Calculated properties

crystal & space group & case & functional & remark & result \\
\hline
HgBr$_3$ & C2, #5 & - & PBEsol & - & mean atomic volume 35.6 A^3/atom \\
Li2SrBr4 & P4122 & - & HSE06 & - & computed minimum direct band gap 5.82 eV \\
Mn2Pt8P & P4/mmm & - & r2SCAN & - & reflectance dip wavelength 540 nm; minimum reflectance of the dip 58 % \\
In3AsS3 & Cm & - & HSE06 with spin-orbit coupling where it matters, over all directions & - & m$_e$* 0.16 m₀ \\
Ba$_2$MgB$_2$S$_6$ & C2/m, #12 & - & r2SCAN & - & distance to the convex hull 38 meV per atom; cohesive energy 4.73 eV/atom; theoretical density 3.41 g cm⁻³ \\
RbTlSnS$_3$ & Cmcm, #63 & - & r²SCAN + SOC & - & energy separation of the spin-split valence bands 0.00 meV; valence-band linear Rashba/Dresselhaus spin-splitting coefficient 0.00 eV Å; conduction band spin-splitting energy 0.00 meV; conduction band spin splitting parameter α$_c$ 0.00 eV Å \\
RbLiBr2 & Immm & -1.5% uniaxial strain along [100] & PBEsol & - & lowest zone-center optical phonon frequency (negative if imaginary) 20.81 cm^-1; orientationally averaged electronic relative permittivity ε$_r$,∞ 2.825; long-wavelength refractive index n$_∞$ averaged over polarisation directions 1.681 \\
RuAl$_3$ & P6$_3$/mmc, #194 & +2% biaxial strain in the (11-20) plane & r2SCAN & doubtful: the average over energy may be far from the value at the Fermi level itself, and can even change the other way & D(E) averaged from about 0.2 eV below to about 0.2 eV above E$_F$ 0.240 states/eV per atom \\
C10H10N4O8U & P-1 & - & r²SCAN+rVV10 & - & mean Bader basin volume V$_{Bader}$ of U 15.1 Å3; mean Bader basin volume V$_{Bader}$ of C 8.4 Å3; mean Bader basin volume V$_{Bader}$ of O 17.1 Å3; mean Bader basin volume V$_{Bader}$ of N 14.9 Å3; mean Bader basin volume V$_{Bader}$ of H 4.0 Å3 \\
C6H8Tl2O4 & P-1 & - & TM & - & m$_e$* 0.84 m₀ \\
W4C3 & R-3m & neutral C interstitial, 28-atom cell, C-rich & MS-B86bl & doubtful: it includes the strain energy of another functional's geometry & E$_f$ 0.45 eV \\
RuNaRb2F6 & Fm-3m & - & r2SCAN & - & mean atomic volume 15.4 A^3/atom \\